At the r²SCAN and r²SCAN+rVV10 level, AgSeTeY (P21) (remark: signs depend on the cell's orientation) shows an electrons' part of the Pockels coefficient (r22) of 2.38 pm/V, an electrons' part of the Pockels coefficient (r43) of 0.73 pm/V, an electrons' part of the Pockels coefficient (r61) of -1.00 pm/V, an electrons' part of the Pockels coefficient (r32) of 0.75 pm/V, an electrons' part of the Pockels coefficient (r12) of -1.10 pm/V and an electrons' part of the Pockels coefficient (r63) of -0.11 pm/V.
At the rev-vdW-DF2 level, H4V (C2/c) (lattice parameters set to SnH4 values) shows a mean distance to the nearest neighbour of 1.661 Å and a mean distance from the V site to its 4 nearest neighbours of 1.661 Å.